crystal	space group	functional	result
Au2SrS4	I41/a, #88	r²SCAN	conduction-band density-of-states effective mass 1.2 m0; effective density of states for electrons at T = 300 K 3.2e+19 cm^-3; energy of the next conduction band above the lowest one 0.75 eV; hole eff. mass 2.3 m0; hole DOS effective mass 4.9 m0; N_V (300 K) 2.7e+20 cm^-3
ScAlN2	Pmc21	r²SCAN	conduction-band density-of-states effective mass 2.8 m0; effective density of states for electrons at T = 300 K 1.2e+20 cm^-3; energy of the next conduction band above the lowest one 0.14 eV; hole eff. mass 1.3 m0; hole DOS effective mass 1.5 m0; N_V (300 K) 4.5e+19 cm^-3
CsPbCuS2	P2/c	r²SCAN+rVV10	conduction-band density-of-states effective mass 0.47 m0; effective density of states for electrons at T = 300 K 8e+18 cm^-3; energy of the next conduction band above the lowest one 0.67 eV; hole eff. mass 1.3 m0; hole DOS effective mass 2.2 m0; N_V (300 K) 8.3e+19 cm^-3
K4AuBrCl2	P2/m	r²SCAN+rVV10	conduction-band density-of-states effective mass 0.88 m0; effective density of states for electrons at T = 300 K 2.1e+19 cm^-3; energy of the next conduction band above the lowest one 1.02 eV; hole eff. mass 2.1 m0; hole DOS effective mass 4.0 m0; N_V (300 K) 2e+20 cm^-3
Bi3BO6	Pnma, #62	r²SCAN	conduction-band density-of-states effective mass 3.1 m0; effective density of states for electrons at T = 300 K 1.4e+20 cm^-3; energy of the next conduction band above the lowest one 0.00 eV; hole eff. mass 1.7 m0; hole DOS effective mass 1.8 m0; N_V (300 K) 6.3e+19 cm^-3
SnSe2 (stannic selenide)	Fd-3m, #227	r²SCAN+rVV10	conduction-band density-of-states effective mass 0.75 m0; effective density of states for electrons at T = 300 K 1.6e+19 cm^-3; energy of the next conduction band above the lowest one 0.00 eV; hole eff. mass 0.66 m0; hole DOS effective mass 5.1 m0; N_V (300 K) 2.9e+20 cm^-3
CsYCoS3	Cmcm	r²SCAN+rVV10	conduction-band density-of-states effective mass 4.5 m0; effective density of states for electrons at T = 300 K 2.4e+20 cm^-3; splitting between the lowest CB and the next like-spin CB 0.17 eV; hole eff. mass 1.5 m0; hole DOS effective mass 2.9 m0; N_V (300 K) 1.2e+20 cm^-3
KCu3F8	C2/m	r²SCAN	conduction-band density-of-states effective mass 6.1 m0; effective density of states for electrons at T = 300 K 3.8e+20 cm^-3; splitting between the lowest CB and the next like-spin CB 0.52 eV; hole eff. mass 8.1 m0; hole DOS effective mass 7.5 m0; N_V (300 K) 5.1e+20 cm^-3
PdRb4P2Se8	P-1, #2	r²SCAN+rVV10	conduction-band density-of-states effective mass 2.1 m0; effective density of states for electrons at T = 300 K 7.4e+19 cm^-3; energy of the next conduction band above the lowest one 0.63 eV; hole eff. mass 2.5 m0; hole DOS effective mass 4.1 m0; N_V (300 K) 2.1e+20 cm^-3
CsCoNpSe3	Cmcm	r²SCAN+rVV10	conduction-band density-of-states effective mass 6.0 m0; effective density of states for electrons at T = 300 K 3.7e+20 cm^-3; splitting between the lowest CB and the next like-spin CB 0.11 eV; hole eff. mass 3.5 m0; hole DOS effective mass 4.5 m0; N_V (300 K) 2.4e+20 cm^-3
C8H20ClCrNO3	C2, #5	r²SCAN+rVV10	conduction-band density-of-states effective mass 16 m0; effective density of states for electrons at T = 300 K 1.7e+21 cm^-3; energy of the next conduction band above the lowest one 0.00 eV; hole DOS effective mass 27 m0; N_V (300 K) 3.5e+21 cm^-3; energy offset between the first and second valence bands 0.00 eV
GaCdSbSe	R3m, #160	r²SCAN+rVV10	conduction-band density-of-states effective mass 0.064 m0; effective density of states for electrons at T = 300 K 4e+17 cm^-3; energy of the next conduction band above the lowest one 0.64 eV; hole eff. mass 0.34 m0; hole DOS effective mass 0.83 m0; N_V (300 K) 1.9e+19 cm^-3